| formula | space group | functional | result |
|---|---|---|---|
| Ta$_2$Mn$_3$Fe | P6$_3$/mmc | r²SCAN | cohesive energy 5.13 eV/atom; states at Fermi level 0.72 per eV per atom; unenhanced Sommerfeld coefficient 10.20 mJ/(mol K²); density 11.87 g/cm³; formation energy with spin-orbit coupling -0.088 eV/atom |
| Y$_3$Cu$_9$Al$_2$ | Immm | r²SCAN | energy above hull 42 meV/atom; cohesive energy 4.18 eV/atom; states at Fermi level 0.47 per eV per atom; unenhanced Sommerfeld coefficient 15.5 mJ/(mol K²); density 6.64 g/cm³ |
| Pd$_5$Se$_8$ | F-43m | r²SCAN | vibrational entropy (50 K) 53 J/(mol K); vibrational entropy (100 K) 162 J/(mol K); vibrational entropy (200 K) 339 J/(mol K); vibrational entropy (298 K) 459 J/(mol K); vibrational entropy (600 K) 680 J/(mol K); vibrational entropy (1000 K) 844 J/(mol K) |
| Ru2AuGa4 | I4/mmm | PBEsol+DMFT | electronic heat capacity coefficient γ 8.939 mJ/(mol K²) |